Simulation summary

FeRh2S4 (P-1), uniaxial [001] strain of +2% by PBEsol → first-shell S bond distance (max.) 2.483 Å, avg. transverse strain ε_T -0.480 %